Calculated properties

With r2SCAN+U, we obtain for rhombohedral BiFeO3 in R3c, rhombohedral a magnetic moment of 0.00 μB/formula unit.

Calculations on MgInCl3 in P63/mmc, hexagonal with HSEsol yield a net moment per formula unit of 0.00 μB.

Calculations on C14 Laves phase NbFe2 in P63/mmc, hexagonal with vdW-DF3-opt2 yield a magnetic moment per formula unit of 0.41 μB.

Calculations on Ga2MoO6 in P63/mmc, hexagonal with DFT (r2SCAN) yield a total magnetic moment of 0.00 μB/formula unit.

With r2SCAN+D3(BJ), we obtain for Zr2VTe6 in C2/m, monoclinic (remark: other calculations of this phase find no net moment) a net magnetisation of 1.68 μB per formula unit.

With HSEsol, we obtain for Mn2Pd3Cu in P4/mmm, tetragonal (remark: doubtful: it relaxed to a cell whose proportions differ from the given one's by over 8%) a net moment of 0.00 μB/formula unit.

With r2SCAN+rVV10, we obtain for K3TaTe4 in I-43m, cubic a net magnetic moment of 0.00 μB/formula unit.

Calculations on GdMnRuGe2 in I-4m2, tetragonal with mBEEF (remark: another spin order may be lower) yield a total magnetic moment of 4.25 μB per formula unit.

Calculations on In26AlP27 in F-43m, cubic with r2SCAN+rVV10 yield a total magnetic moment per formula unit of 0.00 μB.

With DFT (PBEsol), we obtain for CoAg in P2/m, monoclinic (remark: another spin order may be lower) a net magnetic moment of 1.68 μB per formula unit.

With DFT (r2SCAN), we obtain for Gd4C2H2Se in P63/mmc (remark: the magnetic order is undecided) a magnetic moment of 0.00 μB per formula unit.

With DFT (r2SCAN), we obtain for ZnGaAlO4 in Imma, orthorhombic a total magnetic moment of 0.00 μB/formula unit.

With r2SCAN+U, we obtain for Sr5MnFe4O10 in Cmmm a magnetic moment of 4.0 μB per formula unit.

Calculations on α-Al2O3 in R-3c with DFT (r2SCAN) yield a net magnetisation of 0.00 μB per formula unit.

With r2SCAN+U+rVV10, we obtain for NbVBr6 in C2, monoclinic (remark: the magnetic order is undecided) a magnetic moment of 0.00 μB/formula unit.

Calculations on BaGdFe2O5 in Pmma, orthorhombic with r2SCAN+U yield a net moment of 0.00 μB/formula unit.

Calculations on perovskite FeTiO3 with DFT (r2SCAN) (remark: not the ground state) yield a magnetic moment of 4.00 μB per formula unit.

With DFT (r2SCAN), we obtain for MgSO3 in R-3, rhombohedral a net moment of 0.00 μB/formula unit.

With hybrid DFT (HSE06), we obtain for Ni3InBi in Pnma, orthorhombic a total magnetic moment of 0.19 μB/formula unit.

With r2SCAN+rVV10, we obtain for LiCu3TiS4 in P-43m a total magnetic moment of 0.00 μB per formula unit.

Calculations on Cs2KAlBr6 in Fm-3m, cubic with r2SCAN+rVV10 yield a net magnetisation of 0.00 μB per formula unit.

With DFT (r2SCAN), we obtain for TcAs in P213, cubic a magnetic moment of 0.00 μB per formula unit.

With DFT (r2SCAN), we obtain for Mn5Co2Al3 in P4/mmm, tetragonal a total magnetic moment of 0.00 μB/formula unit.

With r2SCAN+rVV10, we obtain for AlNb4Te8 in R3m a total spin moment of 1.00 μB/formula unit.

Calculations on NbFeBC in P4/nmm, tetragonal with hybrid DFT (HSE06) (remark: another spin order may be lower) yield a net magnetic moment of 2.17 μB per formula unit.

Calculations on ScV3O4Cl4 in Fmm2, orthorhombic with r2SCAN+D3(BJ) (remark: another spin order may be lower) yield a total magnetic moment per formula unit of 6.0 μB.

Calculations on Ba4ScHfTa2O12 in R-3m, rhombohedral with DFT (r2SCAN) yield a total magnetic moment of 0.00 μB per formula unit.

With DFT (r2SCAN), we obtain for TiGaAl2 in I4/mmm, tetragonal a total magnetic moment of 0.00 μB per formula unit.

Calculations on Sr2(CN2)F2 in P-3m1 with DFT (r2SCAN) yield a total spin moment of 0.00 μB/formula unit.

Calculations on Sc3B4 in R-3m, rhombohedral with DFT-LDA yield a magnetic moment per formula unit of 0.00 μB.

Calculations on Ba2FeWO6 in Fm-3m with HSE12 yield a net magnetic moment of 4.0 μB per formula unit.

With DFT (PBEsol), we obtain for Pt5CoAl6 in Cmmm, orthorhombic (remark: another spin order may be lower) a magnetic moment per formula unit of 0.77 μB.